Simulation summary

L21 SnTiPd₂, double counting: fixed, kelvin: 600 | PBEsol+DMFT at 600 K with a fixed double counting | relative DMFT spectral weight of the magnetic ions at the poorer gap edge (taken as 0 for no gap or a gap set by a wide band) 0.00 %
CaWS₄ (calcium tungsten sulfide) (I4₁/a, no. 88) | GGA-PBEsol | formation energy per atom -0.90 eV atom⁻¹